DFT results

DFT-r2SCAN run on tetragonal Y3Rh5Ga2 in P4/mbm finished: colour CIELAB (L*) = 78, colour CIELAB (a*) = 0.00, colour CIELAB (b*) = 16, colour CIELAB (C*) = 16
DFT-r2SCAN run on Sr4Zr3TiO12 in P-1 finished: field gradient Vzz (Ti) = 0.55 ×10²¹ V/m², field gradient's asymmetry (Ti) = 0.84, quadrupole coupling size (Ti) = 3.28 MHz, highest NQR line (Ti) = 0.649 MHz
r2SCAN+rVV10 shifted to the HSE06 gap run on orthorhombic BaSrCdSbP in Cmc2_1 finished: calculated onset above band gap = 0.33 eV, onset of direct absorption at 10 per μm = 2.26 eV, direct absorption at 589 nm = 8.2 per μm, efficiency of an ideal solar cell 0.5 μm thick by direct absorption = 23.4 %
HSE06+D3 run on rhombohedral ZnInAsTe in R3m finished: volume = 27.5 Å³ per atom
r2SCAN+U run on monoclinic LaNiTeO6 in C2, at 300 K finished: lattice thermal conductivity = 6.2 W/(m K), isotopically pure lattice thermal conductivity = 6.2 W/(m K), lattice thermal conductivity in 100 nm grains = 4.5 W/(m K), lattice thermal diffusivity = 2.6 mm²/s, isochoric heat capacity = 2.37 MJ/(m³ K), heat capacity weighted anharmonic linewidth percent of frequency = 1.5
r2SCAN with HSE06 band edges run on SrTiO3 in R-3c, Al on Ti's site, in the growth that favours it most (remark: further charges may be stable; By its imaginary polar vibration the perfect crystal would distort at 0 K, and these numbers are for the undistorted form) finished: formation energy with Fermi level at valence band top (charge -1) = 1.47 eV
r2SCAN+U run on rhombohedral RaFeO3 in R3m finished: energy above hull = 0.0 meV/atom, density = 7.91 g/cm³, formation energy with spin-orbit coupling = -2.125 eV/atom
r2SCAN with HSE06 band edges run on trigonal Hf2N2S in P-3m1, Si-on-N substitution (Si_N) (remark: further charges may be stable) finished: zero phonon line (hole capture at charge -1) = 1.59 eV, relaxation energy (hole capture at charge -1) = 0.46 eV, mean phonon energy (hole capture at charge -1) = 45 meV, lower bound on the Huang Rhys factor (hole capture at charge -1) = 10.2, classical barrier to nonradiative capture (hole capture at charge -1) = 0.71 eV, emission peak if radiative (hole capture at charge -1) = 1.14 eV
DFT-r2SCAN run on hexagonal Mg2IrIn in P6_3/mmc finished: absorption of a small sphere in water (400 to 700 nm) = 24 μm²/μm³, absorption of a small sphere in water (700 to 1350 nm) = 8.2 μm²/μm³
DFT-r2SCAN run on monoclinic PdGaSn3 in C2/m finished: nearest neighbours (Pd–Ga) = 2.53 Å, nearest neighbours (Pd–Sn) = 2.76 Å
DFT-r2SCAN run on Ta5Co in C2/m, (20-1) surface finished: surface energy = 2.60 J/m²
HSE12s run on RuNi2Cu2Al5, slab cut parallel to the (110) plane, about 8 Å thick (on the ordered crystal's own axes), with In for the outermost Al finished: density of states within about 0.2 eV of the Fermi level = 0.343 states/eV per atom